First-principles data

rubidium neptunium oxide (RbNpO4) in P21/c; r2SCAN; energy above hull: 26 meV/atom; cohesive energy: 5.36 eV/atom; density: 6.14 g/cm³; formation energy with spin-orbit coupling: -2.662 eV/atom